Simulation summary

crystal & space group & method & volume of the unit cell (6 atoms) [Å³] \\
\hline
hexagonal Co$_3$ZnGe$_2$ & #191 & LDA & 78.74 \\